## SiSn (space group Fm-3m)
GFN1-xTB (tight binding) results
conventional cell volume: 157.1 Å³
number of formula units Z: 4

## W2TaZrC4 (space group P21/m)
DFT (PBEsol) results
volume of the conventional unit cell (16 atoms): 175.4 Å³
volume per atom: 10.96 Å³

## CaF2 (calcium fluoride) (space group P63/mmc)
DFT (r2SCAN) results
volume of the conventional unit cell: 72.07 Å³
number of formula units Z: 2
volume per atom: 12.01 Å³

## AlInO2 (space group P4/mmm)
vdW-DF-cx results
conventional cell volume: 57.00 Å³
number of formula units Z: 1

## Pb5Se3Te2 (space group Immm)
WC results
cell volume V: 618.7 Å³
number of atoms in the cell: 20
volume per atom: 30.93 Å³

## SrTeF6 (space group Fm-3m)
SevenNet-0 (machine-learned potential) results
unit-cell volume: 739.6 Å³
number of formula units Z: 4

## gamma-germanium telluride (space group Pnma)
rev-vdW-DF2 results
cell volume V: 214.8 Å³
number of atoms in the cell: 8

## MoWNb2 (space group Immm)
revTPSS results
unit cell volume: 131.6 Å³
number of formula units Z: 2

## Cs2PbMnCl6 (space group Fm-3m)
r2SCAN+U results
volume of the conventional unit cell: 1250 Å³
number of atoms in the cell: 40
volume per atom: 31.25 Å³

## WZrO5 (space group Amm2)
DFT-LDA results
unit cell volume: 195.7 Å³
number of atoms in the cell: 14

## Au3SbSe4 (space group I-42m)
r2SCAN+SOC results
cell volume V: 429.2 Å³
number of atoms in the cell: 16

## ScGa2YN4 (space group P-42m)
MACE-MPA-0 (machine-learned potential) results
volume of the conventional unit cell (8 atoms): 112.8 Å³